Simulation summary

| crystal | symmetry | method | result |
|---|---|---|---|
| cobaltous thiocyanate (Co(SCN)2) | P-1, no. 2 | r2SCAN+rVV10 | cell volume V 106.0 Å³; number of formula units Z 1; volume per atom 15.14 Å³ |
| C4H10ClNO2 | P21/c, no. 14 | r2SCAN+rVV10 | cell volume V 629.3 Å³; number of formula units Z 4; volume per atom 8.740 Å³ |
| Ga2In2Te3S | R3m, no. 160 | PBE+D3(BJ) | cell volume V (hexagonal axes) 722.3 Å³; number of formula units Z 3 |
| CaAuAs | P-6m2 | PET-OMAD-S (machine-learned potential) | cell volume V 66.43 Å³; number of formula units Z 1 |
| InNaSe2 | R-3m, no. 166 | r2SCAN+D4 | cell volume V (hexagonal axes, 12 atoms) 285.2 Å³; volume per atom 23.77 Å³ |
| Mg2SrP2O8 | R-3, no. 148 | DFT (r2SCAN) | cell volume V (hexagonal axes) 438.7 Å³; number of formula units Z 3 |
| Na2SnTeO6 | R-3 | hybrid DFT (HSE06) | cell volume V (hexagonal axes, 30 atoms) 344.7 Å³ |
| Sc2TiC3 | P-3m1 | DFT (r2SCAN) | cell volume V 70.86 Å³; number of atoms in the cell 6 |
| Ca3Mo2O7 | Cmc21 | DFT (r2SCAN) | cell volume V 603.8 Å³; number of formula units Z 4 |
| AlGa3As3N | R3m, no. 160 | DFT (r2SCAN) | cell volume V (hexagonal axes) 473.9 Å³; number of formula units Z 3 |
| ordered scheelite-type bismuth iron molybdate | - | PBE0 | cell volume V (72 atoms) 1004 Å³ |
| Zn3Na2Te4 | Ibam, no. 72 | r2SCAN+rVV10 | cell volume V 1028 Å³; number of atoms in the cell 36 |